- Li₂ZrS₃ in C2/c, No. 15: DFT (r2SCAN) unit cell volume (24 atoms) 428.4 Å³
- ZnTiO₃ in Pnma, No. 62: rigid-ion Morse (force field) unit cell volume 199.9 Å³, number of atoms in the cell 20, volume per atom 9.993 Å³